DFT results

triclinic VNiF6 [#2] by r2SCAN+U shifted to the HSE06 gap -> direct-transition absorption onset at α = 1 × 10⁴ cm⁻¹ 3.39 eV, calculated blueshift of the absorption onset from the bandgap 0.10 eV, direct-transition absorption onset at α = 10 × 10⁴ cm⁻¹ 4.77 eV, direct optical absorption coefficient α at λ = 589 nm 0.00 per μm, ideal PCE at 0.5 μm absorber thickness (direct transitions only) 0.6 %
tetragonal scheelite BVO by r2SCAN shifted to the HSE06 gap -> direct-transition absorption onset at α = 1 × 10⁴ cm⁻¹ 3.37 eV, calculated blueshift of the absorption onset from the bandgap 0.08 eV, direct-transition absorption onset at α = 10 × 10⁴ cm⁻¹ 3.41 eV, direct optical absorption coefficient α at λ = 589 nm 0.00 per μm, ideal PCE at 0.5 μm absorber thickness (direct transitions only) 1.8 %
monoclinic C3H4FeO5 [#7] by r2SCAN+U+rVV10 shifted to the HSE06 gap -> direct-transition absorption onset at α = 1 × 10⁴ cm⁻¹ 2.93 eV, calculated blueshift of the absorption onset from the bandgap 0.00 eV, direct-transition absorption onset at α = 10 × 10⁴ cm⁻¹ 5.84 eV, direct optical absorption coefficient α at λ = 589 nm 0.00 per μm, ideal PCE at 0.5 μm absorber thickness (direct transitions only) 3.5 %
triclinic Zr3Dy4O12 [#2] by r2SCAN shifted to the HSE06 gap (remark: 4f levels left out) -> direct-transition absorption onset at α = 1 × 10⁴ cm⁻¹ 5.97 eV, calculated blueshift of the absorption onset from the bandgap 0.15 eV, direct-transition absorption onset at α = 10 × 10⁴ cm⁻¹ 6.31 eV, direct optical absorption coefficient α at λ = 589 nm 0.00 per μm, ideal PCE at 0.5 μm absorber thickness (direct transitions only) 0.0 %
tetragonal Bi2O2BrCl [#99] by r2SCAN shifted to the HSE06 gap + SOC -> direct-transition absorption onset at α = 1 × 10⁴ cm⁻¹ 3.48 eV, calculated blueshift of the absorption onset from the bandgap 0.58 eV, direct-transition absorption onset at α = 10 × 10⁴ cm⁻¹ 3.83 eV, direct optical absorption coefficient α at λ = 589 nm 0.00 per μm, ideal PCE at 0.5 μm absorber thickness (direct transitions only) 1.3 %
monoclinic MgCd(NO2)4·2H2O [#15] by r2SCAN shifted to the HSE06 gap -> direct-transition absorption onset at α = 1 × 10⁴ cm⁻¹ 4.66 eV, calculated blueshift of the absorption onset from the bandgap 0.13 eV, direct-transition absorption onset at α = 10 × 10⁴ cm⁻¹ 6.37 eV, direct optical absorption coefficient α at λ = 589 nm 0.00 per μm, ideal PCE at 0.5 μm absorber thickness (direct transitions only) 0.0 %
C18H16Cl2N2O10 [P-1] by r2SCAN+rVV10 shifted to the HSE06 gap -> direct-transition absorption onset at α = 1 × 10⁴ cm⁻¹ 2.93 eV, calculated blueshift of the absorption onset from the bandgap 0.11 eV, direct-transition absorption onset at α = 10 × 10⁴ cm⁻¹ 3.98 eV, direct optical absorption coefficient α at λ = 589 nm 0.00 per μm, ideal PCE at 0.5 μm absorber thickness (direct transitions only) 2.4 %
triclinic C11H13NO3 [#2] by r2SCAN+rVV10 shifted to the HSE06 gap -> direct-transition absorption onset at α = 1 × 10⁴ cm⁻¹ 3.98 eV, calculated blueshift of the absorption onset from the bandgap 0.01 eV, direct-transition absorption onset at α = 10 × 10⁴ cm⁻¹ 4.09 eV, direct optical absorption coefficient α at λ = 589 nm 0.00 per μm, ideal PCE at 0.5 μm absorber thickness (direct transitions only) 0.0 %
monoclinic barium calcium carbonate [#15] by r2SCAN shifted to the HSE06 gap -> direct-transition absorption onset at α = 1 × 10⁴ cm⁻¹ 7.34 eV, calculated blueshift of the absorption onset from the bandgap 0.59 eV, direct-transition absorption onset at α = 10 × 10⁴ cm⁻¹ 8.16 eV, direct optical absorption coefficient α at λ = 589 nm 0.00 per μm, ideal PCE at 0.5 μm absorber thickness (direct transitions only) 0.0 %
monoclinic AlNa3S3 [#14] by r2SCAN shifted to the HSE06 gap -> direct-transition absorption onset at α = 1 × 10⁴ cm⁻¹ 4.57 eV, calculated blueshift of the absorption onset from the bandgap 0.34 eV, direct-transition absorption onset at α = 10 × 10⁴ cm⁻¹ 5.18 eV, direct optical absorption coefficient α at λ = 589 nm 0.00 per μm, ideal PCE at 0.5 μm absorber thickness (direct transitions only) 0.0 %
BiScO3 [P21/c] by r2SCAN shifted to the HSE06 gap -> direct-transition absorption onset at α = 1 × 10⁴ cm⁻¹ 4.12 eV, calculated blueshift of the absorption onset from the bandgap 0.27 eV, direct-transition absorption onset at α = 10 × 10⁴ cm⁻¹ 4.59 eV, direct optical absorption coefficient α at λ = 589 nm 0.00 per μm, ideal PCE at 0.5 μm absorber thickness (direct transitions only) 0.0 %
K2In2B2P4O16(OH)2 [P-1] by r2SCAN shifted to the HSE06 gap -> direct-transition absorption onset at α = 1 × 10⁴ cm⁻¹ 6.91 eV, calculated blueshift of the absorption onset from the bandgap 0.59 eV, direct-transition absorption onset at α = 10 × 10⁴ cm⁻¹ 7.63 eV, direct optical absorption coefficient α at λ = 589 nm 0.00 per μm, ideal PCE at 0.5 μm absorber thickness (direct transitions only) 0.0 %